monoclinic C4H10 (P21/c), at 4 GPa | SCC-DFTB+LJ (tight binding) (remark: doubtful) | directional harmonic mean hole mass ⟨1/mh*⟩⁻¹ 5.408 m₀
trigonal CaAl2C2 (P-3m1) | LDA | directional harmonic mean hole mass ⟨1/mh*⟩⁻¹ 0.476 m₀
Li3TaSe4 (I-42m) | PBEsol | directional harmonic mean hole mass ⟨1/mh*⟩⁻¹ 1.379 m₀ | Hill-averaged shear modulus GH 7.62 GPa | E_Hill 20.85 GPa | C11 36.93 GPa | C12 20.43 GPa
tetragonal MgTiO3 (P4mm) | rev-vdW-DF2 (remark: doubtful) | directional harmonic mean hole mass ⟨1/mh*⟩⁻¹ 1.414 m₀
orthorhombic RbKAlF5 (Pmmm) | LDA (remark: doubtful) | directional harmonic mean hole mass ⟨1/mh*⟩⁻¹ 3.677 m₀
trigonal CdTiTeO6 (P312) | r2SCAN (remark: doubtful) | directional harmonic mean hole mass ⟨1/mh*⟩⁻¹ 2.075 m₀
tetragonal CsRbH2Br4 (I422) | PBEsol (remark: doubtful) | directional harmonic mean hole mass ⟨1/mh*⟩⁻¹ 1.074 m₀
monoclinic MgZnCd2Te2Se2 (Cm) | PBEsol | directional harmonic mean hole mass ⟨1/mh*⟩⁻¹ 0.208 m₀ | Hill-averaged shear modulus GH 15.92 GPa | E_Hill 42.87 GPa | highest Gamma-point phonon wavenumber of the calculated cell 292.7 1/cm | mixing enthalpy with respect to Cm MgZnCd2Te4 and Cm MgZnCd2Se4 28.25 meV/atom | Poisson's ratio νH in the Hill approximation 0.347
tetragonal Mg2SnGeAs4 (I-4) | r2SCAN | directional harmonic mean hole mass ⟨1/mh*⟩⁻¹ 0.207 m₀ | highest Gamma-point phonon wavenumber of the calculated cell 297.8 1/cm
tetragonal SnGeSi6 (I-4), 1 + 1 superlattice | LMBJ | directional harmonic mean hole mass ⟨1/mh*⟩⁻¹ 0.235 m₀
ScPO4 (Cmmm) | r2SCAN | directional harmonic mean hole mass ⟨1/mh*⟩⁻¹ 1.918 m₀
trigonal Sr5TaSb3O15 (P3m1) | r2SCAN | directional harmonic mean hole mass ⟨1/mh*⟩⁻¹ 1.604 m₀
rhombohedral Cd2Zn3Se3Te2 (R3m), at 1 GPa | r2SCAN | directional harmonic mean hole mass ⟨1/mh*⟩⁻¹ 0.287 m₀
orthorhombic Mg3ZnS2Te2 (Pmm2) | LDA (remark: doubtful) | directional harmonic mean hole mass ⟨1/mh*⟩⁻¹ 0.560 m₀
In2SSe2 (Imm2) | r2SCAN+D4 (remark: doubtful) | directional harmonic mean hole mass ⟨1/mh*⟩⁻¹ 1.243 m₀
orthorhombic BeZn3S2Se2 (Amm2) | r2SCAN | directional harmonic mean hole mass ⟨1/mh*⟩⁻¹ 0.402 m₀
triclinic In2Si4O11 (P-1) | r2SCAN+D3(BJ) (remark: doubtful) | directional harmonic mean hole mass ⟨1/mh*⟩⁻¹ 6.614 m₀
monoclinic Ge2ZrF8 (C2/m), +0.5% uniaxial strain along [010] | r2SCAN+rVV10 (remark: doubtful) | directional harmonic mean hole mass ⟨1/mh*⟩⁻¹ 1.572 m₀
monoclinic Ca4P2ClBr (P2/m) | GAM | directional harmonic mean hole mass ⟨1/mh*⟩⁻¹ 0.859 m₀ | Hill-averaged shear modulus GH 19.87 GPa | E_Hill 50.11 GPa | Poisson's ratio νH in the Hill approximation 0.261 | polycrystalline P-wave velocity 4.876 km s⁻¹
KGeF3 (P21/m) | MGGAC (remark: doubtful) | directional harmonic mean hole mass ⟨1/mh*⟩⁻¹ 3.250 m₀
trigonal SnPt3S8 (P-3m1) | r2SCAN+D3(BJ) | directional harmonic mean hole mass ⟨1/mh*⟩⁻¹ 1.872 m₀
cubic Li2BeSi (F-43m) | mTASK | directional harmonic mean hole mass ⟨1/mh*⟩⁻¹ 0.126 m₀
trigonal Mg2Al2S2Se3 (P-3m1) | PBEsol+D3 | directional harmonic mean hole mass ⟨1/mh*⟩⁻¹ 0.528 m₀
cubic ZrPtGe (F-43m) | mBJ | directional harmonic mean hole mass ⟨1/mh*⟩⁻¹ 0.396 m₀